DFT results

formula  space group  case  theory  result
monoclinic GaMo₈Nb₂  C2/m, no. 12  -  DFT (r2SCAN)  nearest neighbours (Mo–Mo) 2.68 Å; nearest neighbours (Nb–Mo) 2.74 Å; nearest neighbours (Mo–Ga) 2.76 Å
hexagonal Ga₂S₃  P6₁, no. 169  sulfur antisite on the gallium site (S_Ga), Wyckoff site 6a, (x, y, z) = (0.02, 0.36, 0.66), atomic chemical potentials minimizing the defect formation energy  r2SCAN with HSE06 band edges  formation energy with Fermi level in mid gap 1.44 eV